DFT results

We ran r2SCAN with HSE06 band edges on Al_Hf in triclinic HfTi3O8 (hafnium titanium oxide) (P-1) and found that its emission FWHM at room temperature for electron capture in charge state 0 is 0.59 eV.
We ran r2SCAN+rVV10 with HSE06 band edges on Cr on Mg's site in MgHgSe2 (P-4m2) (remark: further charges may be stable) and found that its luminescence band width at room temperature for capture of a hole by the defect with charge 0 is 0.32 eV.
When O vacancy in rhombohedral BiAlO3 (R3c) is calculated with r2SCAN with HSE06 band edges, the luminescence band width at room temperature for capture of a hole by the defect with charge 0 is 0.57 eV.
We ran r2SCAN with HSE06 band edges on Cu_i in B-Ta2O5 (remark: further charges may be stable) and found that its luminescence band width at room temperature for capture of a hole by the defect with charge +1 is 0.61 eV.
When Mg_Y in monoclinic Y3ONS2 (C2/m) (Wyckoff site 4i, x = 0.2, y = 0, z = 0.67) is calculated with r2SCAN with HSE06 band edges (remark: further charges may be stable), the emission FWHM at room temperature for electron capture in charge state 0 is 0.46 eV.
When Ni_Sc in cubic Y3ScO6 (yttrium scandium oxide) (Ia-3) is calculated with r2SCAN with HSE06 band edges, the emission FWHM at room temperature for electron capture in charge state 0 is 0.70 eV.
When Ni_Ga in rhombohedral LaGaO3 is calculated with r2SCAN with HSE06 band edges (remark: further charges may be stable), the emission FWHM at room temperature for electron capture in charge state 0 is 0.68 eV.
We ran r2SCAN with HSE06 band edges on v_Cu in hexagonal La3CuSiS7 (P63) (remark: further charges may be stable) and found that its emission FWHM at room temperature for electron capture in charge state 0 is 0.31 eV.
When Cr on Ga's site in Ag2GaAlS4 (I-4) is calculated with r2SCAN with HSE06 band edges, the emission FWHM at room temperature for electron capture in charge state +1 is 0.34 eV.
We ran r2SCAN with HSE06 band edges on N on O's site in La4SiO8 (Pnma) (site 4c at 0.34 0.25 0.76) and found that its emission FWHM at room temperature for electron capture in charge state 0 is 0.63 eV.
When Mo_i in sinoite (Si2ON2) is calculated with r2SCAN with HSE06 band edges (remark: further charges may be stable), the emission FWHM at room temperature for electron capture in charge state +2 is 0.66 eV.
We ran r2SCAN with HSE06 band edges on Pb_i in pre-perovskite PbTiO3 (remark: further charges may be stable) and found that its luminescence band width at room temperature for capture of a hole by the defect with charge +1 is 0.38 eV.
When v_N in rhombohedral PtO2N2 (R-3m) is calculated with r2SCAN+rVV10 with HSE06 band edges, the luminescence band width at room temperature for capture of a hole by the defect with charge -1 is 0.34 eV.
When Al on Hf's site in HfZrO4 (Cmmm) is calculated with r2SCAN with HSE06 band edges, the emission FWHM at room temperature for electron capture in charge state 0 is 0.73 eV.
When F_S in monoclinic Mg2ZnS3 (magnesium zinc sulfide) (Cc) (on the 4a site, fractional coordinates 0.38, 0.24, 0.62) is calculated with r2SCAN with HSE06 band edges, the luminescence band width at room temperature for capture of a hole by the defect with charge 0 is 0.61 eV.
When Co_Zn in trirutile ZnTa2O6 is calculated with r2SCAN with HSE06 band edges (remark: further charges may be stable), the emission FWHM at room temperature for electron capture in charge state +1 is 0.55 eV.
When C_N in wurtzite GaN is calculated with r2SCAN with HSE06 band edges, the emission FWHM at room temperature for electron capture in charge state 0 is 0.38 eV.
When v_Se in tetragonal Zn2SnSe4 (zinc tin selenide) (I-4) is calculated with r2SCAN+rVV10 with HSE06 band edges, the emission FWHM at room temperature for electron capture in charge state +1 is 0.40 eV.
When P_Se in orthorhombic Ge4Se9 (Pca21) (on the 4a site, fractional coordinates 0.18, 0.54, 0.81) is calculated with r2SCAN+rVV10 with HSE06 band edges, the emission FWHM at room temperature for electron capture in charge state 0 is 0.42 eV.
We ran r2SCAN with HSE06 band edges on Sc on Mg's site in rock-salt MgSe (Fm-3m) (remark: further charges may be stable) and found that its luminescence band width at room temperature for capture of a hole by the defect with charge 0 is 0.36 eV.
When Rh_Zn in rhombohedral ZnInGaO4 (zinc indium gallium oxide) (R3m) is calculated with r2SCAN with HSE06 band edges (remark: further charges may be stable), the emission FWHM at room temperature for electron capture in charge state +2 is 0.63 eV.
We ran r2SCAN with HSE06 band edges on Co on Al's site in Ca3AlP3 (Pnma) and found that its emission FWHM at room temperature for electron capture in charge state 0 is 0.31 eV.
We ran r2SCAN+rVV10 with HSE06 band edges on Se_Cd in cubic Cd8Te7Se (F-43m) (16e Wyckoff site, (x, y, z) = (0.13, 0.13, 0.13)) (remark: further charges may be stable) and found that its emission FWHM at room temperature for electron capture in charge state +1 is 0.37 eV.
We ran r2SCAN with HSE06 band edges on Zr_i in monoclinic Fr2ZrW3O12 (francium zirconium tungsten oxide) (C2) and found that its luminescence band width at room temperature for capture of a hole by the defect with charge +3 is 0.51 eV.
When Sn_Zr in m-ZrO2 is calculated with r2SCAN with HSE06 band edges (remark: further charges may be stable), the luminescence band width at room temperature for capture of a hole by the defect with charge -2 is 0.63 eV.
We ran r2SCAN+rVV10 with HSE06 band edges on Sb_Sn in stannite Ag2CdSnS4 and found that its luminescence band width at room temperature for capture of a hole by the defect with charge 0 is 0.32 eV.
When N_S in orthorhombic Ga2S3 (gallium sulfide) (Imm2) (Wyckoff 4d, x = 0, y = 0.33, z = 0.24) is calculated with r2SCAN with HSE06 band edges (remark: further charges may be stable), the emission FWHM at room temperature for electron capture in charge state 0 is 0.47 eV.
We ran r2SCAN with HSE06 band edges on v_F in tetragonal BaSrCu2Se2F2 (P4mm) and found that its luminescence band width at room temperature for capture of a hole by the defect with charge 0 is 0.42 eV.
When Si vacancy in thortveitite (Sc2Si2O7) (C2/m) is calculated with r2SCAN with HSE06 band edges (remark: further charges may be stable), the luminescence band width at room temperature for capture of a hole by the defect with charge -3 is 0.83 eV.
When N_O in monoclinic Bi2O2(SO4) (C2/c) (8f lattice site located at 0.09, 0.36, 0.78) is calculated with r2SCAN with HSE06 band edges (remark: further charges may be stable), the emission FWHM at room temperature for electron capture in charge state 0 is 0.72 eV.
When vanadium at the Al position in tetragonal AgAl3As2Se2 (P-4m2) (Wyckoff 2f, x = 0.5, y = 0.5, z = 0.26) is calculated with r2SCAN with HSE06 band edges (remark: further charges may be stable), the luminescence band width at room temperature for capture of a hole by the defect with charge -1 is 0.28 eV.
When Cu on Ti's site in tetragonal BaTiO3 (P4mm) is calculated with r2SCAN with HSE06 band edges (remark: further charges may be stable; By its imaginary polar vibration the perfect crystal would distort at 0 K, and these numbers are for the undistorted form), the emission FWHM at room temperature for electron capture in charge state -1 is 0.65 eV.